DFT results

compound  space group  theory  result
C6N3S2F4  C2/c  r²SCAN+rVV10  unit cell volume 1516 Å³; number of formula units Z 8
ordered Ba<sub>0.5</sub>Sr<sub>0.5</sub>Nb<sub>2</sub>O<sub>6</sub>  P2/m, monoclinic  MACE-MPA-0+D3(BJ) (machine-learned potential)  unit cell volume 275.8 Å³; number of atoms in the cell 18
Nb3TiCN2  Imm2  r²SCAN  conventional cell volume 166.6 Å³; number of atoms in the cell 14
beta-Sn-type indium antimonide  -  PBEsol  cell volume V (Z = 2) 106.8 Å³
LiLa<sub>2</sub>CuO<sub>2</sub>Se<sub>2</sub>  P-4m2, tetragonal  PBEsol  cell volume (8 atoms) 142.0 Å³; volume per atom 17.74 Å³
strontium osmium oxide Sr<sub>2</sub>OsO<sub>6</sub>  P-3, trigonal  LDA  unit cell volume (Z = 1) 108.2 Å³
Ag2Ga2TeS3  C2  r²SCAN  volume of the conventional unit cell (16 atoms) 376.8 Å³
LaAuAs  P3m1  vdW-DF-C09  unit cell volume 70.79 Å³; number of formula units Z 1; volume per atom 23.60 Å³